First-principles data

MACE-MPA-0 (machine-learned potential) gives Pt$_2$Pd$_2$GeSi$_3$ [#6] an incompressibility of 156 GPa.